Calculated properties

triclinic Ce2O10U3 (space group P-1, no. 2) by r²SCAN+U -> ρλ product along the least favorable axis 680 ×10⁻¹⁶ Ω m², current spin polarisation P 100 %
tetragonal AlMn2 (space group I4/mmm, no. 139) by DFT-r2SCAN -> ρλ product along the least favorable axis 18.7 ×10⁻¹⁶ Ω m²
monoclinic AlMo3V2 (space group C2/m, no. 12) by DFT-r2SCAN -> ρλ product along the least favorable axis 19.8 ×10⁻¹⁶ Ω m²
LaYScZn (space group P4mm) by DFT-r2SCAN -> ρλ product along the least favorable axis 292 ×10⁻¹⁶ Ω m²
orthorhombic Al2Au4Zr (space group Pnma, no. 62) by DFT-r2SCAN -> ρλ product along the least favorable axis 34.1 ×10⁻¹⁶ Ω m²
Ba9Mg4N (space group I4/m) by DFT-r2SCAN -> ρλ product along the least favorable axis 111 ×10⁻¹⁶ Ω m²
tetragonal In2PdSiSr (space group I4mm, no. 107) by DFT-r2SCAN -> ρλ product along the least favorable axis 15.4 ×10⁻¹⁶ Ω m²
BaSrAgGe3 (space group Fmmm) by DFT-r2SCAN -> ρλ product along the least favorable axis 177 ×10⁻¹⁶ Ω m²
tetragonal CaIn6 (space group P4/nbm, no. 125) by DFT-r2SCAN -> ρλ product along the least favorable axis 29.1 ×10⁻¹⁶ Ω m²
rhombohedral InNZr2 (space group R-3m, no. 166) by DFT-r2SCAN -> ρλ product along the least favorable axis 17.8 ×10⁻¹⁶ Ω m²
tetragonal Pd4Sb3ScSr2 (space group P-4m2, no. 115) by DFT-r2SCAN -> ρλ product along the least favorable axis 28.6 ×10⁻¹⁶ Ω m²
NiZrSe2 (space group P2/m) by DFT-r2SCAN -> ρλ product along the least favorable axis 128 ×10⁻¹⁶ Ω m²
orthorhombic InLaPd2 (space group Pmma, no. 51) by DFT-r2SCAN -> ρλ product along the least favorable axis 22.3 ×10⁻¹⁶ Ω m²
Mg2As (space group I4/mmm) by DFT-r2SCAN -> ρλ product along the least favorable axis 62.2 ×10⁻¹⁶ Ω m²
Ba2Y3Te6 (space group C2/m) by r²SCAN+rVV10 -> ρλ product along the least favorable axis 55.3 ×10⁻¹⁶ Ω m²
Sc4GaCSb (space group Cmcm) by DFT-r2SCAN -> ρλ product along the least favorable axis 213 ×10⁻¹⁶ Ω m²
tetragonal AgCa2Ga6Sn (space group P-4m2, no. 115) by DFT-r2SCAN -> ρλ product along the least favorable axis 90.1 ×10⁻¹⁶ Ω m²
monoclinic AuCoY3 (space group C2/m, no. 12) by DFT-r2SCAN -> ρλ product along the least favorable axis 30.4 ×10⁻¹⁶ Ω m²
Au3SiBi (space group Pmn21) by DFT-r2SCAN -> ρλ product along the least favorable axis 34.0 ×10⁻¹⁶ Ω m²
monoclinic Bi2IrMg8 (space group C2/m, no. 12) by DFT-r2SCAN -> ρλ product along the least favorable axis 33.6 ×10⁻¹⁶ Ω m²
tetragonal AlMgSn2Sr (space group I-4m2, no. 119) by DFT-r2SCAN -> ρλ product along the least favorable axis 36.6 ×10⁻¹⁶ Ω m²
tetragonal InPtRh2 (space group I4/mmm, no. 139) by DFT-r2SCAN -> ρλ product along the least favorable axis 16.2 ×10⁻¹⁶ Ω m², current spin polarisation P 42 %
hexagonal Ga9Ni2Sr (space group P6/mmm, no. 191) by DFT-r2SCAN -> ρλ product along the least favorable axis 17.6 ×10⁻¹⁶ Ω m²
tetragonal Ge2Ni9Si (space group P4/mmm, no. 123) by DFT-r2SCAN -> ρλ product along the least favorable axis 32.4 ×10⁻¹⁶ Ω m², current spin polarisation P -6 %
rhombohedral ordered PtGa0.25Al0.75 (space group R3, no. 146) by DFT-r2SCAN -> ρλ product along the least favorable axis 33.2 ×10⁻¹⁶ Ω m²
orthorhombic Cu4Si2Sn2Y3 (space group Immm, no. 71) by DFT-r2SCAN -> ρλ product along the least favorable axis 53.9 ×10⁻¹⁶ Ω m²
orthorhombic Cu3Ir2Zn3 (space group Pmmm, no. 47) by DFT-r2SCAN -> ρλ product along the least favorable axis 23.1 ×10⁻¹⁶ Ω m²
orthorhombic HfTa5W6 (space group Immm, no. 71) by DFT-r2SCAN -> ρλ product along the least favorable axis 8.18 ×10⁻¹⁶ Ω m²
tetragonal NbRuV (space group P4/nmm, no. 129) by DFT-r2SCAN -> ρλ product along the least favorable axis 36.1 ×10⁻¹⁶ Ω m²
Ba2SrCaPt (space group P4/mmm) by DFT-r2SCAN -> ρλ product along the least favorable axis 32.7 ×10⁻¹⁶ Ω m²
Fe2Co5Pt5 (space group C2/m) by DFT-r2SCAN -> ρλ product along the least favorable axis 17.4 ×10⁻¹⁶ Ω m², current spin polarisation P 66 %
tetragonal CaLa2Sn (space group P4/mmm, no. 123) by DFT-r2SCAN -> ρλ product along the least favorable axis 26.2 ×10⁻¹⁶ Ω m²